Fe2TeSeS2 (Pm)
functional: PBEsol+DMFT
electronic specific heat coefficient: 1.860 mJ/(mol K²)

magnesium cobalt germanide MgCoGe (P4/nmm)
functional: PBEsol+DMFT
electronic specific heat coefficient: 5.319 mJ/(mol K²)

Tb2GeB2O8 (Pbcn)
functional: r²SCAN
constant-volume heat capacity at 50 K: 30 J/(mol K)
constant-volume heat capacity at 100 K: 78 J/(mol K)
constant-volume heat capacity at 200 K: 153 J/(mol K)
constant-volume heat capacity at 298 K: 207 J/(mol K)
constant-volume heat capacity at 600 K: 281 J/(mol K)
constant-volume heat capacity at 1000 K: 307 J/(mol K)

Ta2CrMnCo2 (C2/m)
functional: PBEsol+DMFT
electronic specific heat coefficient: 20.694 mJ/(mol K²)

YCoIn2 intermetallic (P2/m), double counting: fixed, bands: r2scan, kelvin: 600
functional: r²SCAN+DMFT at 600 K with a fixed double counting
spectral weight on magnetic ions normalised to the total at the poorer edge of the DMFT energy gap, assigned 0 if there is no gap or a broad band sets it: 0.00 %
electronic heat capacity coefficient by DMFT: 21.2 mJ/(mol K²)

Sc3VFe8 intermetallic (R3m)
functional: r²SCAN
energy above the hull (EAH): 4 meV per atom
cohesion energy: 4.66 eV atom⁻¹
electronic density of states at the Fermi level N(EF): 0.48 per eV per atom
Sommerfeld parameter γ from the bare DOS at EF: 13.7 mJ/(mol K²)
ρ_calc: 6.16 g cm⁻³

CaPtIn6 intermetallic (P4/mmm)
functional: r²SCAN
energy above the hull (EAH): 38 meV per atom
cohesion energy: 3.19 eV atom⁻¹
electronic density of states at the Fermi level N(EF): 0.31 per eV per atom
Sommerfeld parameter γ from the bare DOS at EF: 5.76 mJ/(mol K²)
ρ_calc: 7.58 g cm⁻³
E_form (SOC): -0.414 eV atom⁻¹

Ir6ZnGa5 intermetallic (Cmmm)
functional: r²SCAN
energy above the hull (EAH): 0.0 meV per atom
cohesion energy: 5.32 eV atom⁻¹
electronic density of states at the Fermi level N(EF): 0.14 per eV per atom
Sommerfeld parameter γ from the bare DOS at EF: 4.1 mJ/(mol K²)
ρ_calc: 15.78 g cm⁻³
E_form (SOC): -0.424 eV atom⁻¹